DFT results

| Crystal | Symmetry | Method | Total magnetic moment [μB/formula unit] |
|---|---|---|---|
| Co₂Cr | P6₃/mmc, hexagonal | r²SCAN | 2.27 |
| ZnPt₄Co | P4/mmm, tetragonal | HISS | 2.64 |
| FeCrTa₂ | P4/mmm, tetragonal | PBEsol | 0.19 |
| YOF | P-4, tetragonal | r²SCAN | 0.00 |